Calculated properties

Calculations on TiNb2C [P63/mmc] with SevenNet-0 (machine-learned potential) yield a unit cell volume (Z = 2) of 120.3 Å³.

Calculations on tetragonal Sr8P5Br [I-4] with r2SCAN+rVV10 yield a unit-cell volume of 797.4 Å³, a number of atoms in the cell of 28 and a volume per atom of 28.48 Å³.

With DFT-r2SCAN, we obtain for La3ErO6 [R-3] a unit cell volume (hexagonal axes) of 1039 Å³, a number of formula units Z of 6 and a volume per atom of 17.32 Å³.

Calculations on hexagonal Cr4CP2 [P-62m] with DFT-r2SCAN yield a cell volume V of 248.2 Å³ and a number of formula units Z of 3.

Calculations on hexagonal TaCsCl3 [P6_3/mmc] with MACE-MPA-0 (machine-learned potential) yield a volume of the unit cell (10 atoms) of 278.2 Å³ and a volume per atom of 27.82 Å³.

With rigid-ion Morse (force field), we obtain for pyrite-type germanium oxide a cell volume V (Z = 4) of 107.1 Å³ and a volume per atom of 8.927 Å³.

Calculations on trigonal HfSiC2 [P3m1] with DFT-PBEsol yield a unit cell volume of 207.4 Å³ and a number of formula units Z of 4.

Calculations on tetragonal TiZrSn2O6 [P4mm] with revPBE yield a volume of the unit cell of 149.6 Å³ and a number of formula units Z of 1.

Calculations on monoclinic Ti2ZrHfSi3Ge [Pm] with DFT-PBE yield a cell volume V of 132.6 Å³ and a number of formula units Z of 1.

Calculations on 2H-SiC [P63mc] with PET-OMat-S (machine-learned potential) yield a unit cell volume of 42.02 Å³, a number of atoms in the cell of 4 and a volume per atom of 10.51 Å³.

Calculations on hexagonal GaPt2 [P-62m] with DFT-r2SCAN yield a volume of the unit cell of 134.3 Å³ and a number of atoms in the cell of 9.

Calculations on orthorhombic C2Sn5Pb [Pmm2] with DFT-PBEsol yield a volume of the unit cell of 202.4 Å³, a number of atoms in the cell of 8 and a volume per atom of 25.30 Å³.